La₃Co₂Ni₄ [C2/m], Y incorporated on the La sublattice (site 2 of 2), site fraction 1/9
functional: r2SCAN meta-GGA
substitution energy: -0.26 eV

Ruddlesden-Popper Ba2ZrO4 [I4/mmm], interstitial O, in the growth that favours it most
functional: r2SCAN with HSE06 band edges
remark: further charges may be stable
formation energy with Fermi level at valence band top (charge 0): 1.34 eV
formation energy with Fermi level at valence band top (charge -1): 4.10 eV
formation energy with Fermi level at valence band top (charge -2): 6.27 eV

Ce(AsO₄)F [Pnma]
functional: r2SCAN shifted to the HSE06 gap
onset of direct absorption at 1 per μm: 3.32 eV
calculated onset above band gap: 0.06 eV
onset of direct absorption at 10 per μm: 3.49 eV
direct absorption at 589 nm: 0.00 per μm
efficiency of an ideal solar cell 0.5 μm thick by direct absorption: 2.1 %

SrLa₃Zn₂ [P4/mmm], Cu incorporated on the Zn sublattice, site fraction 1/8
functional: DFT (PBEsol)
density of states within about 0.4 eV of the Fermi level: 1.183 states/eV per atom
spin polarisation near the Fermi level: 0.90 %
largest spin moment on one atom: 0.041 μB

K₃BAs₂ [C2/c], conduction electrons
functional: r2SCAN with spin–orbit coupling
Seebeck coefficient at 900 K (doping 1e+18 per cm³): -698 μV/K
Seebeck coefficient at 900 K (doping 1e+19 per cm³): -500 μV/K
Seebeck coefficient at 900 K (doping 1e+20 per cm³): -303 μV/K
Seebeck coefficient at 900 K (doping 1e+21 per cm³): -114 μV/K

AuIn₅S₈ [F4̄3m]
functional: r2SCAN meta-GGA
shear modulus: 22.2 GPa
Young's modulus: 60.9 GPa
Poisson ratio: 0.37
density: 5.33 g/cm³
hydrostatic bulk modulus: 76.6 GPa
universal anisotropy index: 1.4

ZnS, N migration by the interstitial mechanism, zinc-blende, charge +1, unpaired electrons: 2
functional: RPA+ on HSE06's orbitals
remark: If the spin changes on the way, to 0 unpaired electrons, the barrier in r2SCAN could be as low as 1.32 eV; If the spin changes on the way, to 0 unpaired electrons, the barrier in HSE06 could be as low as 1.35 eV; In r2SCAN, in the smaller cell, this record's own spin lies at only 1.59 eV at the highest saddle of the path with 0 unpaired electrons; this method missed its lab check
migration barrier (in all three dimensions): 1.98 eV

crystalline Rh3Zr on amorphous HfO2
functional: r2SCAN with HSE06 band edges
remark: a learned potential made the glass; doubtful
hole barrier: 3.602 eV

CoRh₄Al₅ [P4/mmm]
functional: r2SCAN meta-GGA
states at the Fermi level: 0.21 per eV per atom

TmScIn2Te4 [P2/m]
functional: r2SCAN+rVV10
formation energy: -1.04 eV per atom

La3Ru2Si4 [C2/m]
functional: r2SCAN meta-GGA
nearest neighbours (Ru–Si): 2.35 Å
nearest neighbours (La–Si): 3.09 Å

Y₂GeS [I4̄2d]
functional: r2SCAN meta-GGA
volume: 31.6 Å³ per atom